{"formula": "hexagonal Ca5Sb3", "sg": "P63/mcm, hexagonal", "xc": "r2SCAN+rVV10", "total spin magnetic moment with spin-orbit coupling [μB per formula unit]": 0.92}
{"formula": "Sc5Ga2Bi2", "sg": "Cmce", "xc": "r2SCAN", "total spin magnetic moment with spin-orbit coupling [μB per formula unit]": 0.91}
{"formula": "rhombohedral GaAuBa2", "sg": "R3m, rhombohedral", "xc": "r2SCAN+rVV10", "total spin magnetic moment with spin-orbit coupling [μB per formula unit]": 0.47}
{"formula": "Y10Bi3Sb3", "sg": "P-62m", "xc": "r2SCAN+rVV10", "total spin magnetic moment with spin-orbit coupling [μB per formula unit]": 2.68}
{"formula": "orthorhombic Au2Y7S2", "sg": "Imm2, orthorhombic", "xc": "r2SCAN", "total spin magnetic moment with spin-orbit coupling [μB per formula unit]": 3.05}
{"formula": "tetragonal Bi3Ca4Ba2F2", "sg": "I4/mmm, tetragonal", "xc": "r2SCAN+rVV10", "total spin magnetic moment with spin-orbit coupling [μB per formula unit]": 0.92}
{"formula": "rhombohedral Np3CoRb2O12", "sg": "R-3m, rhombohedral", "xc": "r2SCAN", "total spin magnetic moment with spin-orbit coupling [μB per formula unit]": 1.89}